When Ca3Co2Cu2P4 [P-3m1] is calculated with r2SCAN, the energy of formation is -0.86 eV per atom.
When Th3Sb4 [I-43d] (temperature: 600, bands: hse06, carriers: holes, doping: 19) is calculated with AMSET without the carriers' screening of phonons (r²SCAN's bands fitted to HSE06's, with spin-orbit coupling), the mobility of holes at 600 K by AMSET is 122 cm²/(V s), the mobility of holes at 600 K by AMSET along the second-best axis is 122 cm²/(V s), the share of polar phonons in the pure crystal's scattering of holes at 600 K is 94 %, the rate at which polar phonons scatter holes in the pure crystal at 600 K is 30.1 per ps, the mobility with 10¹⁹ holes per cm³ at 600 K by AMSET is 116 cm²/(V s) and the conductivity with 10¹⁹ holes per cm³ at 600 K by AMSET is 878 S/cm.
When Ba3Cu2Zn4 [P-6m2] is calculated with r2SCAN, the unscreened plasma energy of free electrons is 3.76 eV, the least unscreened plasma energy over polarisations is 2.82 eV, the lowest plasmon is 9.18 eV, the plasmonic quality −ε1/ε2 at 633 nm is 1.1, the sunlight absorbed by an opaque piece is 33 % and the daylight through a 10 nm film is 43 %.
When Pb2CuNpO8 [C2/m] is calculated with HSE06, the calculated band gap is 2.10 eV.
When Ba2RhGe [P2_1/m] is calculated with r2SCAN, the density is 5.94 g/cm³, the energy above competing phases is 68 meV/atom, the cohesive energy is 3.89 eV/atom and the states at Fermi level is 0.53 per eV per atom.
We ran r2SCAN on AgPt(SO4)2 [C2/m] and found that its sizes of spin moments (with spin-orbit coupling, Pt) is 0.53 μB.
When Rb2NaPaSe4 [P2/m] is calculated with r²SCAN+rVV10 shifted to the HSE06 gap, the calculated onset above band gap is 0.21 eV, the onset of direct absorption at 10 per μm is 2.76 eV, the direct absorption at 589 nm is 0.00 per μm and the efficiency of an ideal solar cell 0.5 μm thick by direct absorption is 11.8 %.
When Y2SnSe4(30-1) [C2/m] (top layer 2 Se, then Y, from the bulk band edges) is calculated with r²SCAN+rVV10, the surface electron affinity is 3.84 eV.